Computed values

B1 Co1 Mn1 (Fmmm, No. 69) by r²SCAN+rVV10 -> total magnetization per formula unit 3.13 μ_B
In1 S4 Sb1 (I-4, No. 82) by r²SCAN+rVV10 -> net moment 0.00 μB/formula unit
Eu1 Hg23 Mg8 Te32 (P-42m, No. 111) by r²SCAN+rVV10 (remark: the magnetic order is undecided) -> net magnetic moment 6.95 μB/formula unit
FeIn2S4 (I-42m) by DFT-r2SCAN (remark: other calculations of this phase find no net moment) -> magnetic moment per formula unit 4.00 μB
Hf1 Mo1 O6 W1 (P1, No. 1) by DFT (LDA) (remark: not the ground state) -> total spin moment per formula unit 0.00 μB
A-site-ordered perovskite DyCu3Mn4O12 by DFT-r2SCAN (remark: 4f moments left out) -> net magnetic moment 10.0 μB per formula unit
Pb15GdAsS15 (R-3m) by r²SCAN+rVV10 (remark: the magnetic order is undecided) -> magnetic moment per formula unit 7.00 μB
Co1 Mn3 (P4/nmm, No. 129) by optB88-vdW (remark: doubtful) -> total spin moment per formula unit 0.03 μB